DFT results

Ag2HgSiS4 (Pmn2_1), interstitial hydrogen, at the defect's most favorable μ limit by r²SCAN with HSE06 band edges => formation energy with the Fermi level at midgap 1.07 eV
Mg2CdCl6 (C2/m) by r²SCAN+rVV10 => CBM effective mass 0.55 m₀
Cs2FeSnBr6 (Immm) by r²SCAN+U+rVV10 => total magnetic moment per atom 0.00 μB per atom
AgAlGeS4 (I-4), -1% uniaxial strain along [001] by r2SCAN (remark: doubtful) => CBM effective mass 1.74 m₀
LaSc3O6 (R-3) by PBEsol => V/N 13.8 Å³ per atom
Sc11Ge10 (I4/mmm) by r2SCAN => high-frequency edge of the phonon DOS 334 cm⁻¹, mean phonon frequency 175 cm⁻¹, Debye temperature from the mean phonon frequency 335 K, width of the largest phonon bandgap 16 cm⁻¹, ZPE 32.5 meV/atom, heat capacity per unit mass at constant volume and 298 K 0.402 kJ/(kg K)
Im-3m Ta(110) on Cmcm Sr2Ta2O7(010) by r²SCAN+rVV10 => shortest interfacial contact distance 2.13 Å, interfacial dipole energy 2.05 eV
KCdSb (P4/nmm), thulium at the cadmium position, at the defect's most favorable μ limit by r²SCAN+rVV10 with HSE06 band edges (remark: further charges may be stable) => formation energy with the Fermi level at midgap 0.09 eV
Sn2PbGeSe2Te2 (Pm) by TM (remark: doubtful: it includes the strain energy of another functional's geometry) => ΔE_f -0.32 eV/atom
Ga4AlInAs2Sb4 (C2) by r²SCAN+rVV10+SOC => V/N 27.4 Å³ per atom
NbCoPd (Cmcm) by r2SCAN => unscreened Drude plasma frequency ħω_p 3.45 eV, lowest principal unscreened plasma frequency 3.07 eV, lowest bulk plasmon energy 12.06 eV, percentage of solar radiation absorbed by an opaque slab 42 %, light transmittance τ_v of a 10 nm layer 14 %, hyperbolic bandwidth 0.00 eV
Sc3Hf4TiN8 (R-3m) by r2SCAN => plasma energy ħω_p 5.77 eV, RMS Fermi velocity 7.20 ×10⁵ m/s, ρ_0λ product 11.2 ×10⁻¹⁶ Ω m², lowest plasma frequency ω_p 5.57 eV, largest principal plasma frequency 6.15 eV, ρλ product along the best axis 10.1 ×10⁻¹⁶ Ω m²